Simulation summary

Formula & Space group & Theory & Remark & Result \\
\hline
HfTiMo2Si4 & Pm & PET-OMat-S (machine-learned potential) & - & volume of the conventional unit cell (8 atoms) 120.2 Å³ \\
K2Mg2Si2O7 & P-31m & SevenNet-0+D3(BJ) (machine-learned potential) & - & volume of the conventional unit cell (Z = 1) 148.5 Å³; volume per atom 11.43 Å³ \\
GaAlPN & I212121 & WC & - & volume of the conventional unit cell (16 atoms) 242.7 Å³ \\
Bi4SSe3I4 & Pm & PET-MAD-S 1.6+D3(BJ) (machine-learned potential) & - & volume of the conventional unit cell (12 atoms) 390.6 Å³ \\
Mo4AuGeC2 & P-6m2 & r2SCAN & - & volume of the conventional unit cell (Z = 1) 109.0 Å³ \\
AgGa7Si8O28 & P1 & r2SCAN & - & volume of the conventional unit cell (44 atoms) 487.5 Å³ \\
Sr3MgCo2O6 & C2 & rigid-ion Morse (force field) & not the ground state & volume of the conventional unit cell 376.3 Å³; number of formula units Z 2 \\
Hf3SnO8 & P-43m & r2SCAN-L & - & volume of the conventional unit cell (12 atoms) 132.1 Å³ \\
rock-salt TlBr & Fm-3m & SOGGA & - & volume of the conventional unit cell (Z = 4) 278.7 Å³ \\
Ti5MnRh4 & P4/mmm & r2SCAN & - & volume of the conventional unit cell (Z = 1) 143.7 Å³ \\
Y4SbP2Se & P2/m & r2SCAN & - & volume of the conventional unit cell (Z = 1) 198.8 Å³; volume per atom 24.85 Å³ \\
MgBeZn2Te4 & P3m1 & r2SCAN & - & volume of the conventional unit cell (8 atoms) 226.7 Å³ \\
Tl2CuF4 & I4/mmm & r2SCAN & - & volume of the conventional unit cell (14 atoms) 236.7 Å³ \\
TiTaO4 & Cmmm & PBEsol & - & volume of the conventional unit cell (12 atoms) 132.9 Å³ \\
Si & P43212 & r2SCAN & - & volume of the conventional unit cell (12 atoms) 220.0 Å³ \\
CdAl2GeSbAs3 & Cm & PET-OMat-S (machine-learned potential) & - & volume of the conventional unit cell (16 atoms) 421.7 Å³ \\
SnS2 & P42/nmc & r2SCAN+rVV10 & - & volume of the conventional unit cell (Z = 2) 154.8 Å³ \\
Hf3Nb5C8 & Amm2 & PET-MAD-S 1.6 (machine-learned potential) & - & volume of the conventional unit cell (Z = 2) 371.7 Å³ \\
YbGa4 & C2/m & r2SCAN & - & volume of the conventional unit cell 193.4 Å³; number of formula units Z 2 \\
NaBaZrBiO6 & F-43m & PBE & - & volume of the conventional unit cell 592.4 Å³; number of formula units Z 4 \\
Cr3Si-type Nb3Sb & - & PBEsol & - & volume of the conventional unit cell 143.4 Å³; number of formula units Z 2 \\
CdNi2O4 & Fd-3m & SevenNet-0 (machine-learned potential) & - & volume of the conventional unit cell (Z = 8) 650.2 Å³; volume per atom 11.61 Å³ \\
Pd2BiTe3 & P-3m1 & HISS & - & volume of the conventional unit cell (Z = 2) 302.6 Å³; volume per atom 25.21 Å³ \\
NaPd4Sb2 & R-3m & PBE & - & volume of the conventional unit cell (hexagonal axes, Z = 3) 427.2 Å³ \\